First-principles data

- NaScSi2O6 in Pbcn: r2SCAN meta-GGA total magnetic moment per formula unit 0.00 μB
- orthorhombic Y$_4$Ni$_4$I in Immm: r2SCAN+rVV10 total magnetic moment per formula unit 0.00 μB
- tetragonal Sr$_3$Mn$_2$O$_7$ in I4/mmm: revPBE (remark: other calculations of this phase find no net moment) total magnetic moment per formula unit 6.02 μB
- La2PtZn in P21/m: r2SCAN meta-GGA total magnetic moment per formula unit 0.00 μB
- LiSr3Pd2H9 in P4/mmm: r2SCAN meta-GGA total magnetic moment per formula unit 0.00 μB
- rhombohedral Ba$_6$Re$_2$N$_6$O in R$\bar{3}$: BLYP total magnetic moment per formula unit 0.00 μB
- tetragonal Sr$_2$FeCrAsO$_3$ in P4/nmm: r2SCAN meta-GGA total magnetic moment per formula unit 0.00 μB
- orthorhombic ZrNi$_3$ in Pmmn: GGA-PBE total magnetic moment per formula unit 0.00 μB
- orthorhombic TiAl$_2$ in Pnma: r2SCAN meta-GGA total magnetic moment per formula unit 0.00 μB
- orthorhombic CeMg$_2$Cd$_3$Zn in Fmm2: GGA-PBE total magnetic moment per formula unit 0.03 μB
- monoclinic YFeF$_5$ in C2/c: r2SCAN+U total magnetic moment per formula unit 0.00 μB
- hexagonal La$_3$AgSiS$_7$ in P6$_3$: HSE06 hybrid DFT total magnetic moment per formula unit 0.00 μB
- tetragonal KCd$_2$Ge$_2$ in I4/mmm: r2SCAN meta-GGA total magnetic moment per formula unit 0.00 μB
- CsYbS2 in R-3m: r2SCAN+rVV10 total magnetic moment per formula unit 0.00 μB
- triclinic Cu$_4$Mn$_5$F$_{18}$ in P1: r2SCAN meta-GGA total magnetic moment per formula unit 21.00 μB
- tetragonal LaRh$_2$GeP in P4/nmm: r2SCAN meta-GGA total magnetic moment per formula unit 0.00 μB
- monoclinic PuHfCl$_6$ in C2/m: r2SCAN+rVV10 total magnetic moment per formula unit 6.0 μB
- tetragonal Ti$_4$Re$_3$HgBi in I4mm: r2SCAN+rVV10 total magnetic moment per formula unit 0.00 μB
- KAs2 in C2/m: r2SCAN+rVV10 total magnetic moment per formula unit 0.00 μB
- orthorhombic Fe$_2$O$_3$ in I2$_1$2$_1$2$_1$: r2SCAN+U total magnetic moment per formula unit 2.5 μB
- UPt in R-3m: GGA-PBEsol total magnetic moment per formula unit 0.00 μB
- Mg2AgIn in Fm-3m: r2SCAN meta-GGA total magnetic moment per formula unit 0.00 μB
- gamma′-TiCo$_3$: GGA-PBEsol total magnetic moment per formula unit 2.37 μB
- Ruddlesden-Popper Ca$_3$Ti$_2$O$_7$: r2SCAN meta-GGA total magnetic moment per formula unit 0.00 μB
- triclinic NaErP$_2$S$_6$ in P$\bar{1}$: r2SCAN meta-GGA (remark: 4f moments left out) total magnetic moment per formula unit 0.00 μB
- tetragonal GaAl in I4/mmm: GGA-PBEsol total magnetic moment per formula unit 0.00 μB
- tetragonal TbOF in P4/nmm: PBEsol+SOC (remark: another spin order may be lower) total magnetic moment per formula unit 5.94 μB
- triclinic BeZr$_4$Ta$_2$Br$_{12}$ in P$\bar{1}$: r2SCAN+rVV10 total magnetic moment per formula unit 0.00 μB
- orthorhombic Ni$_2$CrSe$_3$ in Pmmn: r2SCAN+rVV10 total magnetic moment per formula unit 0.00 μB
- cubic Ag$_3$Ge$_5$P$_6$ in I$\bar{4}$3m: r2SCAN meta-GGA total magnetic moment per formula unit 0.00 μB
- orthorhombic NaSiPS in I2$_1$2$_1$2$_1$: r2SCAN meta-GGA total magnetic moment per formula unit 0.00 μB
- cubic In$_6$Ge$_2$OsO$_8$ in Fm$\bar{3}$m: GGA-PBE total magnetic moment per formula unit 0.00 μB